Calculations on Zn$_3$Rh$_4$Y in P4/mmm with r2SCAN yield a volume-normalized absorption cross section of a small nanosphere in water (400–700 nm) of 15 μm²/μm³ and a volume-normalized absorption cross section of a small nanosphere in water (700–1350 nm) of 7.1 μm²/μm³. Calculations on Pd$_3$Ca$_2$As$_3$ in Immm with r2SCAN yield a volume-normalized absorption cross section of a small nanosphere in water (400–700 nm) of 18 μm²/μm³ and a volume-normalized absorption cross section of a small nanosphere in water (700–1350 nm) of 9.1 μm²/μm³. With r2SCAN, we obtain for Al$_6$Ga$_2$Hf in C2/m a volume-normalized absorption cross section of a small nanosphere in water (400–700 nm) of 6.4 μm²/μm³ and a volume-normalized absorption cross section of a small nanosphere in water (700–1350 nm) of 2.4 μm²/μm³. Calculations on Ni$_2$P in Fm$\bar{3}$m with r2SCAN yield a volume-normalized absorption cross section of a small nanosphere in water (400–700 nm) of 24 μm²/μm³ and a volume-normalized absorption cross section of a small nanosphere in water (700–1350 nm) of 7.2 μm²/μm³. Calculations on Mg$_4$BaGe$_2$Si in P4/mmm with r2SCAN yield a volume-normalized absorption cross section of a small nanosphere in water (400–700 nm) of 7.6 μm²/μm³ and a volume-normalized absorption cross section of a small nanosphere in water (700–1350 nm) of 1.5 μm²/μm³. Calculations on In$_4$TiHf$_5$ in P4/mmm with r2SCAN yield a volume-normalized absorption cross section of a small nanosphere in water (400–700 nm) of 14 μm²/μm³ and a volume-normalized absorption cross section of a small nanosphere in water (700–1350 nm) of 6.1 μm²/μm³. With r2SCAN, we obtain for NiCoTi$_2$ in P4/mmm a volume-normalized absorption cross section of a small nanosphere in water (400–700 nm) of 9.4 μm²/μm³ and a volume-normalized absorption cross section of a small nanosphere in water (700–1350 nm) of 7.9 μm²/μm³. With r2SCAN, we obtain for ScZrSb in I4/mmm a volume-normalized absorption cross section of a small nanosphere in water (400–700 nm) of 16 μm²/μm³ and a volume-normalized absorption cross section of a small nanosphere in water (700–1350 nm) of 6.9 μm²/μm³. Calculations on Mo$_2$Ta$_2$C$_3$ in C2/m with r2SCAN yield a volume-normalized absorption cross section of a small nanosphere in water (400–700 nm) of 12 μm²/μm³ and a volume-normalized absorption cross section of a small nanosphere in water (700–1350 nm) of 4.3 μm²/μm³. Calculations on TaSb$_3$S$_8$ in R$\bar{3}$m with r²SCAN+rVV10 yield a volume-normalized absorption cross section of a small nanosphere in water (400–700 nm) of 7.8 μm²/μm³ and a volume-normalized absorption cross section of a small nanosphere in water (700–1350 nm) of 11 μm²/μm³. With r2SCAN, we obtain for Zn$_5$ZrMg$_4$ in P4/mmm a volume-normalized absorption cross section of a small nanosphere in water (400–700 nm) of 11 μm²/μm³ and a volume-normalized absorption cross section of a small nanosphere in water (700–1350 nm) of 2.4 μm²/μm³. Calculations on Sn$_2$Cu$_2$Mg$_2$Sr in R$\bar{3}$m with r2SCAN yield a volume-normalized absorption cross section of a small nanosphere in water (400–700 nm) of 9.6 μm²/μm³ and a volume-normalized absorption cross section of a small nanosphere in water (700–1350 nm) of 5.4 μm²/μm³. With r2SCAN, we obtain for MgMo2Ir3 in P4/mmm a volume-normalized absorption cross section of a small nanosphere in water (400–700 nm) of 9.0 μm²/μm³ and a volume-normalized absorption cross section of a small nanosphere in water (700–1350 nm) of 3.6 μm²/μm³. Calculations on BiIn in P6$_3$/m with r²SCAN+rVV10 yield a volume-normalized absorption cross section of a small nanosphere in water (400–700 nm) of 9.1 μm²/μm³ and a volume-normalized absorption cross section of a small nanosphere in water (700–1350 nm) of 2.5 μm²/μm³. With r2SCAN, we obtain for AuSc$_6$C$_4$ in Cmcm a volume-normalized absorption cross section of a small nanosphere in water (400–700 nm) of 19 μm²/μm³ and a volume-normalized absorption cross section of a small nanosphere in water (700–1350 nm) of 5.7 μm²/μm³. With r2SCAN, we obtain for MoTa$_2$B$_6$ in P6/mmm a volume-normalized absorption cross section of a small nanosphere in water (400–700 nm) of 15 μm²/μm³ and a volume-normalized absorption cross section of a small nanosphere in water (700–1350 nm) of 2.4 μm²/μm³. Calculations on InSr$_3$O in C2/c with r²SCAN+rVV10 yield a volume-normalized absorption cross section of a small nanosphere in water (400–700 nm) of 37 μm²/μm³ and a volume-normalized absorption cross section of a small nanosphere in water (700–1350 nm) of 12 μm²/μm³. Calculations on La$_2$SbO in P4/nmm with r²SCAN+rVV10 yield a volume-normalized absorption cross section of a small nanosphere in water (400–700 nm) of 9.1 μm²/μm³ and a volume-normalized absorption cross section of a small nanosphere in water (700–1350 nm) of 12 μm²/μm³. With r2SCAN, we obtain for Au$_2$AgMg$_3$ in P4/mmm a volume-normalized absorption cross section of a small nanosphere in water (400–700 nm) of 7.9 μm²/μm³ and a volume-normalized absorption cross section of a small nanosphere in water (700–1350 nm) of 2.4 μm²/μm³. With r2SCAN, we obtain for Fe2Co3Ge in P-3m1 a volume-normalized absorption cross section of a small nanosphere in water (400–700 nm) of 13 μm²/μm³ and a volume-normalized absorption cross section of a small nanosphere in water (700–1350 nm) of 5.2 μm²/μm³. With r2SCAN, we obtain for Cu$_3$ScY$_2$ in P4/mmm a volume-normalized absorption cross section of a small nanosphere in water (400–700 nm) of 29 μm²/μm³ and a volume-normalized absorption cross section of a small nanosphere in water (700–1350 nm) of 6.9 μm²/μm³. With r2SCAN, we obtain for NbTaSn$_2$Se$_4$ in P$\bar{6}$m2 a volume-normalized absorption cross section of a small nanosphere in water (400–700 nm) of 17 μm²/μm³ and a volume-normalized absorption cross section of a small nanosphere in water (700–1350 nm) of 6.9 μm²/μm³. Calculations on Rh$_5$Sb in Cmmm with r2SCAN yield a volume-normalized absorption cross section of a small nanosphere in water (400–700 nm) of 10 μm²/μm³ and a volume-normalized absorption cross section of a small nanosphere in water (700–1350 nm) of 2.6 μm²/μm³. Calculations on GaRh$_6$Ti in P4/mmm with r2SCAN yield a volume-normalized absorption cross section of a small nanosphere in water (400–700 nm) of 8.3 μm²/μm³ and a volume-normalized absorption cross section of a small nanosphere in water (700–1350 nm) of 2.6 μm²/μm³. Calculations on CuLa$_3$N in Pnma with r2SCAN yield a volume-normalized absorption cross section of a small nanosphere in water (400–700 nm) of 28 μm²/μm³ and a volume-normalized absorption cross section of a small nanosphere in water (700–1350 nm) of 5.9 μm²/μm³. With r2SCAN, we obtain for ZnPd$_8$Si$_2$ in C2/m a volume-normalized absorption cross section of a small nanosphere in water (400–700 nm) of 19 μm²/μm³ and a volume-normalized absorption cross section of a small nanosphere in water (700–1350 nm) of 6.1 μm²/μm³. Calculations on Al$_2$Zr$_3$Sc in Pnma with r2SCAN yield a volume-normalized absorption cross section of a small nanosphere in water (400–700 nm) of 14 μm²/μm³ and a volume-normalized absorption cross section of a small nanosphere in water (700–1350 nm) of 4.4 μm²/μm³. With r2SCAN, we obtain for AlGa$_2$Pd$_4$Sc in R$\bar{3}$m a volume-normalized absorption cross section of a small nanosphere in water (400–700 nm) of 22 μm²/μm³ and a volume-normalized absorption cross section of a small nanosphere in water (700–1350 nm) of 7.2 μm²/μm³. With r2SCAN, we obtain for PtPd$_3$Ca$_2$Si$_4$ in P$\bar{4}$m2 a volume-normalized absorption cross section of a small nanosphere in water (400–700 nm) of 34 μm²/μm³ and a volume-normalized absorption cross section of a small nanosphere in water (700–1350 nm) of 4.3 μm²/μm³. With r2SCAN, we obtain for Ni$_2$BaGe$_2$ in C2/m a volume-normalized absorption cross section of a small nanosphere in water (400–700 nm) of 22 μm²/μm³ and a volume-normalized absorption cross section of a small nanosphere in water (700–1350 nm) of 6.3 μm²/μm³. With r2SCAN, we obtain for Zn$_6$PtPd$_5$ in Immm a volume-normalized absorption cross section of a small nanosphere in water (400–700 nm) of 27 μm²/μm³ and a volume-normalized absorption cross section of a small nanosphere in water (700–1350 nm) of 4.3 μm²/μm³. Calculations on Ni$_9$HfGe$_2$ in P4/mmm with r2SCAN yield a volume-normalized absorption cross section of a small nanosphere in water (400–700 nm) of 15 μm²/μm³ and a volume-normalized absorption cross section of a small nanosphere in water (700–1350 nm) of 2.7 μm²/μm³.